DFT results

Q: What does r2SCAN+rVV10 give for BrH<sub>2</sub>Ho [R-3m]?
A: The conduction-band effective mass is 0.81 m_e.

Q: What does r2SCAN+rVV10 give for Br<sub>9</sub>CaCs<sub>3</sub>Sn<sub>2</sub> [P-3m1]?
A: The conduction-band effective mass is 0.49 m_e.